First-principles data

Crystal & Space group & Method & Cell volume (38 atoms) [Å³] \\
\hline
intermetallic Cs₈CdIn₁₀ & No. 126 & r2SCAN & 1824 \\